Simulation summary

SrBaZr2O6 (space group P4/mmm) was studied in DFT-PBE, where its conventional cell volume equals 148.8 Å³ and its number of formula units Z equals 1.
Within DFT-r2SCAN, CoSi (space group C2/m) is found to have a conventional cell volume of 184.5 Å³, a number of atoms in the cell of 16 and a volume per atom of 11.53 Å³.
AlCu (space group C2/m) was studied in PET-MAD-S 1.6 (machine-learned potential) (remark: doubtful: it relaxed to a cell whose proportions differ from the given one's by over 8%), where its conventional cell volume equals 104.7 Å³, its number of formula units Z equals 4 and its volume per atom equals 13.09 Å³.
Within DFT-PBEsol, BaSrZrHfO6 (space group F-43m) is found to have a conventional cell volume of 570.8 Å³ and a number of formula units Z of 4.
Within DFT-r2SCAN, ScPt5As (space group P4/mmm) is found to have a conventional cell volume (7 atoms) of 113.5 Å³ and a volume per atom of 16.21 Å³.
Within DFT-r2SCAN, monoclinic Na3AlF6 is found to have a conventional cell volume (20 atoms) of 230.4 Å³.
Within DFT-r2SCAN, Nd2TiO5 (space group Pnma) is found to have a conventional cell volume of 474.6 Å³ and a number of formula units Z of 4.
Nb2Ti2GeSi (space group P4mm) was studied in DFT-PBEsol, where its conventional cell volume (6 atoms) equals 94.08 Å³ and its volume per atom equals 15.68 Å³.
Within DFT-PBEsol, Nb2W8Mo (space group C2/m) is found to have a conventional cell volume of 350.5 Å³ and a number of atoms in the cell of 22.
Within DFT-PBEsol, PaRh2Cu (space group P4/mmm) is found to have a conventional cell volume of 62.92 Å³, a number of atoms in the cell of 4 and a volume per atom of 15.73 Å³.
Within PET-OMat-S (machine-learned potential), Zr2TeSe (space group Amm2) is found to have a conventional cell volume of 175.6 Å³ and a number of atoms in the cell of 8.
Within DFT-PBE, B2NP (space group P3m1) is found to have a conventional cell volume (4 atoms) of 35.41 Å³.
Within DFT-r2SCAN, YFe2H3 (space group R-3m) is found to have a conventional cell volume (hexagonal axes) of 362.2 Å³, a number of atoms in the cell of 36 and a volume per atom of 10.06 Å³.
Li3Cl2At (space group Imm2) was studied in r²SCAN+SOC, where its conventional cell volume equals 300.1 Å³ and its number of atoms in the cell equals 12.
Ta3Nb5 (space group Pmmm) was studied in DFT-r2SCAN, where its conventional cell volume equals 144.2 Å³, its number of formula units Z equals 1 and its volume per atom equals 18.03 Å³.
Within DFT-PBEsol, Sr2PbO4 (space group Pbam) is found to have a conventional cell volume (Z = 2) of 216.5 Å³.
Ca2Ir2Pt7B5 (space group Cm) was studied in DFT-r2SCAN, where its conventional cell volume (Z = 2) equals 476.5 Å³.
Within DFT-PBEsol, LiNaMoSe4 (space group I-4) is found to have a conventional cell volume (Z = 2) of 433.9 Å³.
2H delafossite CuInO2 was studied in revPBE+D3(BJ), where its conventional cell volume equals 111.5 Å³ and its number of atoms in the cell equals 8.
Within DFT-PBEsol, HfWCN (space group P3m1) is found to have a conventional cell volume (Z = 1) of 44.13 Å³ and a volume per atom of 11.03 Å³.
Within DFT-PBEsol, HfTaC2 (space group P4/mmm) is found to have a conventional cell volume of 45.94 Å³ and a number of atoms in the cell of 4.
Hf5TaC6 (space group C2/m) was studied in DFT-r2SCAN, where its conventional cell volume equals 293.0 Å³ and its number of formula units Z equals 2.
Cd4S3Se (space group Cm) was studied in DFT-HSE06, where its conventional cell volume equals 422.4 Å³ and its number of formula units Z equals 2.
InTlBr6 (space group R-3) was studied in DFT (LDA), where its conventional cell volume (hexagonal axes) equals 664.4 Å³ and its number of atoms in the cell equals 24.
Ti5NbC2N4 (space group Amm2) was studied in MACE-MPA-0 (machine-learned potential), where its conventional cell volume (24 atoms) equals 259.5 Å³ and its volume per atom equals 10.81 Å³.
Within PET-OMat-S (machine-learned potential), Sc3Pt2Au (space group P4/mmm) is found to have a conventional cell volume (6 atoms) of 112.0 Å³ and a volume per atom of 18.67 Å³.
Within PET-OMAD-S (machine-learned potential), MgHgS2 (space group R3m) is found to have a conventional cell volume (hexagonal axes) of 286.2 Å³ and a number of formula units Z of 3.
Ge11C (space group Cm) was studied in DFT-PBE, where its conventional cell volume equals 523.9 Å³ and its number of formula units Z equals 2.
Ruddlesden–Popper Sr3Ti2O7 was studied in AM05, where its conventional cell volume equals 308.7 Å³ and its number of formula units Z equals 2.
Within DFT-PBEsol, BTaO4 (space group I4_1/amd) is found to have a conventional cell volume of 212.5 Å³, a number of formula units Z of 4 and a volume per atom of 8.855 Å³.
TaNbCr4C4N2 (space group Imm2) was studied in rMS-RPBEl, where its conventional cell volume equals 220.9 Å³ and its number of formula units Z equals 2.
Within MACE-MPA-0 (machine-learned potential), NiAgCu2 (space group P4mm) is found to have a conventional cell volume of 53.05 Å³ and a number of formula units Z of 1.